At the PBEsol+SOC level, NdCuIn3 in I4mm, No. 107 shows a N(E) within ~0.2 eV of E_F of 1.300 states/eV per atom, a maximum site-projected spin moment of 3.132 Bohr magnetons and a max. abs. orbital moment on a single atom of 2.360 Bohr magnetons.